Computed values

Compound & Symmetry & System & Method & Upper cut-off frequency enclosing 50% of the integrated spectral thermal conductivity κ(ω) for 100 nm grains [cm⁻¹] & Upper cut-off frequency enclosing 90% of the integrated spectral thermal conductivity κ(ω) for 100 nm grains [cm⁻¹] \\
\hline
YTiSbO$_{6}$ & P312 & at a temperature of 600 K & r2SCAN meta-GGA & 87 & 236 \\
pyrite-type MgSe$_{2}$ & Pa$\bar{3}$ & at a temperature of 600 K & r2SCAN meta-GGA & 69 & 110 \\
Ga5P3Se2S & Pmm2 & at 300 K & r2SCAN meta-GGA & 72 & 146 \\
WMo$_{3}$Se$_{4}$S$_{4}$ & P3m1 & at a temperature of 300 K & r²SCAN+rVV10 & 106 & 169 \\